Calculated properties

## Be2Zn2Se3Te in R3m
r2SCAN+rVV10 results
cell volume V (hexagonal axes): 507.1 Å³
number of formula units Z: 3